Computed values

We ran r²SCAN on ThSc<sub>11</sub>N<sub>12</sub> (C2/m) and found that its unit-cell volume (48 atoms) is 575.0 Å³.
When WAsI (P-6m2) is calculated with rev-vdW-DF2, the unit cell volume is 129.2 Å³, the number of atoms in the cell is 6 and the volume per atom is 21.53 Å³.
We ran r²SCAN on ZrGeO<sub>4</sub> (I4<sub>1</sub>/a) and found that its conventional cell volume is 252.2 Å³ and its number of atoms in the cell is 24.
When FeB (P-6m2) is calculated with SCAN, the conventional cell volume is 15.90 Å³ and the number of formula units Z is 1.
When InSc<sub>2</sub>CuS<sub>4</sub> (P2/m) is calculated with r2SCAN+rVV10, the unit cell volume (Z = 2) is 321.3 Å³ and the volume per atom is 20.08 Å³.
We ran SevenNet-l3i5 (machine-learned potential) on Ga<sub>2</sub>ZnMg<sub>6</sub> (P-62m) and found that its unit cell volume (Z = 1) is 180.2 Å³ and its volume per atom is 20.02 Å³.
When AmSrRaSbO<sub>6</sub> (P-1) is calculated with r²SCAN, the unit cell volume is 310.4 Å³, the number of atoms in the cell is 20 and the volume per atom is 15.52 Å³.
We ran r²SCAN on WC-type VN and found that its cell volume V (2 atoms) is 17.14 Å³.
We ran GGA-PBEsol on Pr<sub>2</sub>O<sub>2</sub>Te (I4/mmm) and found that its volume of the conventional unit cell is 198.4 Å³ and its number of formula units Z is 2.
When In<sub>4</sub>Ir (Im-3m) is calculated with optB88-vdW, the cell volume is 256.1 Å³ and the number of atoms in the cell is 10.
When NiRu<sub>2</sub>W (P4/mmm) is calculated with HSE06, the unit cell volume is 52.49 Å³ and the number of formula units Z is 1.
We ran MACE-MPA-0 (machine-learned potential) on Ba<sub>2</sub>Sb<sub>2</sub>As<sub>3</sub>P (P1) and found that its cell volume is 242.5 Å³ and its number of formula units Z is 1.
When Fe<sub>3</sub>Mn (Cmmm) is calculated with PET-OMat-S (machine-learned potential), the volume of the unit cell is 90.11 Å³, the number of atoms in the cell is 8 and the volume per atom is 11.26 Å³.
We ran GGA-PBEsol on InNb (R-3m) and found that its unit-cell volume (hexagonal axes) is 365.7 Å³ and its number of atoms in the cell is 18.
We ran PET-MAD-S 1.6 (machine-learned potential) on GaB<sub>2</sub>As<sub>3</sub> (Imm2) and found that its conventional cell volume is 195.2 Å³ and its number of formula units Z is 2.
When Cr<sub>3</sub>Ta<sub>4</sub> (P6/mmm) is calculated with r²SCAN, the unit-cell volume (Z = 1) is 108.1 Å³.